Crystal, Space group, Functional, Result
In₂GaAlP₃Bi, "Cm, No. 8", LDA, conventional cell volume 395.5 Å³; number of formula units Z 2
Pt₂Si (diplatinum silicide), "I4/mmm, No. 139", PBE+D3, unit-cell volume 91.86 Å³; number of formula units Z 2
CsCl-type LaMg, -, rSCAN, volume of the unit cell (Z = 1) 62.64 Å³; volume per atom 31.32 Å³
CuAlTeSe, Pmm2, HSE06, unit-cell volume (4 atoms) 98.56 Å³
MnFe₂Co, "Cmmm, No. 65", PBEsol, volume of the conventional unit cell 87.10 Å³; number of formula units Z 2
ordered WTaSe₁.₅Te₂.₅, "P3m1, No. 156", rev-vdW-DF2, cell volume V (12 atoms) 292.0 Å³; volume per atom 24.33 Å³
Lu₂MgHfO₆, "R-3, No. 148", r2SCAN, cell volume V (hexagonal axes) 750.0 Å³; number of formula units Z 6
6R-calcium digermanide, "R-3m, No. 166", LDA, "cell volume V (hexagonal axes, Z = 6) 400.4 Å³"
Sr₄PdO₆, "R-3c, No. 167", r2SCAN, "volume of the unit cell (hexagonal axes, 66 atoms) 974.2 Å³"
Ti₂Pt, "I4/mmm, No. 139", rMS-RPBEl, volume of the conventional unit cell 95.52 Å³; number of atoms in the cell 6; volume per atom 15.92 Å³
Au₃In₄Sb₂, "Immm, No. 71", PET-OMAD-S (machine-learned potential), cell volume V 435.0 Å³; number of atoms in the cell 18
C14 MgZn₂, -, PBEsol, unit cell volume 189.6 Å³; number of atoms in the cell 12
AgYPo₂, "R-3m, No. 166", PET-MAD-S 1.6 (machine-learned potential), unit cell volume (hexagonal axes) 379.1 Å³; number of atoms in the cell 12
LaAg₂Al₂, "I4/mmm, No. 139", PBEsol, unit cell volume (Z = 2) 209.0 Å³
Hf₃Al₃C₅, "P6₃/mmc, No. 194", r2SCAN, cell volume V (22 atoms) 260.1 Å³
SrCaO4, P2/c, r2SCAN, volume of the conventional unit cell 165.9 Å³; number of formula units Z 2; volume per atom 13.83 Å³